Computed values

crystal  space group  system  functional  result
PtS2 on PtTeS  -  -  r²SCAN+rVV10  binding energy between the layers 15.23 meV/Å^2; van der Waals gap 3.256 angstrom; interfacial dipole step ΔV -0.122 eV
triclinic AgPtF$_6$  P$\bar{1}$  -  r2SCAN  average Bader charge of Ag 1.28 e; average Bader charge of Pt 2.10 e; average Bader charge of F -0.56 e
Fe5CoGe6  P2/m  (001) surface, ending in half a plane of FeGe over Ge and 2 Fe and, on the other side, ending in half a plane of FeGe over Ge and FeCo  r2SCAN  mean surface excess energy per unit area 1.28 J m-2; mean direction-averaged surface stress (tensile positive) 1.8 N/m
orthorhombic CaY$_2$O$_4$  Cmcm  -  HSE06  theoretical band gap 4.7 eV